First-principles data

Zr5Ir3N [P63/mcm] by a learned potential, quasi-harmonic to first order, at constant pressure, on a structure that the potential relaxed and DFT didn't → MLIP-predicted specific heat at constant pressure at room temperature 209.7 J/(mol K)
BaRh2Si2 [I4/mmm, no. 139] by PET-OMAD, quasi-harmonic to first order, at constant pressure, on a structure that the potential relaxed and DFT didn't → MLIP-predicted specific heat at constant pressure at room temperature 115.0 J/(mol K)
ordered Sr0.5Ca0.5Tl3 [P4/mmm, no. 123] by a learned potential, quasi-harmonic to first order, at constant pressure, on a structure that the potential relaxed and DFT didn't → MLIP-predicted specific heat at constant pressure at room temperature 104.8 J/(mol K)
La5Ni2Ru3 [I213, no. 199] by a learned potential, quasi-harmonic to first order, at constant pressure, on a structure that the potential relaxed and DFT didn't → MLIP-predicted specific heat at constant pressure at room temperature 247 J/(mol K)